First-principles data

[OFR2] CdHgSe2 (P-4m2, No. 115): cell volume V = 114.7 Å³, number of formula units Z = 1
[AM05] FeV2InN (P4/mmm): cell volume V = 60.79 Å³, number of formula units Z = 1
[RPBE] rock-salt indium arsenide: cell volume V = 194.6 Å³, number of formula units Z = 4, volume per atom = 24.33 Å³
[MACE-MPA-0 (machine-learned potential)] BaFeCoP2 (I-4m2, No. 119): cell volume V (Z = 2) = 180.7 Å³, volume per atom = 18.07 Å³
[DFT-r2SCAN] orthorhombic AgCNS (Pnnm, No. 58): cell volume V = 320.6 Å³, number of formula units Z = 4
[DFT-HSE06] Tl2TiF6 (R-3m, No. 166): cell volume V (hexagonal axes) = 1490 Å³, number of formula units Z = 9
[DFT-r2SCAN] YSnBr (P4/nmm, No. 129): cell volume V = 159.7 Å³, number of formula units Z = 2, volume per atom = 26.61 Å³
[MACE-MPA-0 (machine-learned potential)] KGaO2 (potassium metagallate) (P6_3/mmc, No. 194): cell volume V (Z = 2) = 100.5 Å³
[r²SCAN+rVV10] KCl3 (potassium trichloride) (P-3c1, No. 165): cell volume V (24 atoms) = 626.9 Å³
[mBEEF] GeSi3C4 (P-4m2, No. 115): cell volume V = 84.95 Å³, number of formula units Z = 1
[DFT-PBEsol] Ta2NbW5 (Pmm2, No. 25): cell volume V = 132.9 Å³, number of atoms in the cell = 8, volume per atom = 16.61 Å³
[DFT-PBEsol] Ca10Ge16B6O51 (Pba2, No. 32): cell volume V = 1876 Å³, number of formula units Z = 2
[rev-vdW-DF2] SrTa2O6 (strontium metatantalate) (Pnma, No. 62): cell volume V = 477.0 Å³, number of formula units Z = 4
[DFT-r2SCAN] Mg2KGaS4 (I-42m, No. 121): cell volume V = 371.4 Å³, number of atoms in the cell = 16
[r²SCAN+rVV10] NaLiPtSb (F-43m, No. 216): cell volume V = 277.4 Å³, number of atoms in the cell = 16
[r²SCAN+rVV10] NaGaSe2 (Pna2_1, No. 33): cell volume V (Z = 4) = 399.7 Å³
[DFT (LDA)] ordered Zr0.5Ti1.5Ge (I4mm, No. 107): cell volume V = 196.0 Å³, number of atoms in the cell = 12
[r²SCAN+rVV10] MnB2 (manganese diboride) (Cmmm, No. 65) (remark: not the ground state): cell volume V = 46.61 Å³, number of atoms in the cell = 6
[r²SCAN+D3(BJ)] Ba2LaN2 (C2/m, No. 12): cell volume V = 270.8 Å³, number of atoms in the cell = 10, volume per atom = 27.08 Å³
[rVV10] AlGa5N3P3 (Cm, No. 8): cell volume V = 391.5 Å³, number of formula units Z = 2
[r²SCAN+D3(BJ)] Hg3Zn3Se3TeS2 (P31m, No. 157): cell volume V (Z = 1) = 302.3 Å³
[DFT-PBEsol] La2Rh2In3 (C2/m, No. 12): cell volume V = 317.0 Å³, number of atoms in the cell = 14
[r²SCAN+SOC] Ta2Mo2C3 (C2/m, No. 12): cell volume V (14 atoms) = 166.7 Å³
[DFT-PBEsol] Ga3PAsSb (P3m1): cell volume V (Z = 1) = 142.1 Å³
[DFT-HSE06] SrAl2 (Imma): cell volume V (12 atoms) = 300.4 Å³
[DFT-HSE06] VTa3 (P4/mmm, No. 123): cell volume V (4 atoms) = 67.82 Å³
[DFT-r2SCAN] NaOCN (sodium cyanate) (Ima2, No. 46): cell volume V = 210.6 Å³, number of atoms in the cell = 16, volume per atom = 13.16 Å³
[DFT-HSE06] TiTa2Mo3 (Cmm2, No. 35): cell volume V = 197.3 Å³, number of formula units Z = 2
[DFT-r2SCAN] Ca4N4ClF (C2, No. 5): cell volume V (Z = 2) = 319.0 Å³
[r²SCAN+rVV10] CsY3Sc2Zr3N9 (P3m1): cell volume V (18 atoms) = 248.4 Å³
[r²SCAN+U] Ti5ReO12 (P-1): cell volume V = 411.5 Å³, number of formula units Z = 2
[DFT-r2SCAN] Sn3Si3Bi (P3, No. 143): cell volume V = 2272 Å³, number of formula units Z = 11